formula & symmetry & theory & E$_b$ (indirect exciton, incl. ionic screening) [eV] & binding energy of the lowest excitonic state corrected for screening by lattice polarisation [eV] & radius of the lowest-energy exciton including ionic screening [angstrom] & phonon energy ħω below which 90% of the lattice screening arises [meV] & relative reduction in binding energy of the lowest exciton (direct or indirect) due to ionic screening [%] \\
\hline
Li$_2$Ga$_2$GeS$_6$ & Fdd2 & r2SCAN+rVV10 & 0.2337 & 0.2337 & 4.2 & 53 & 37 \\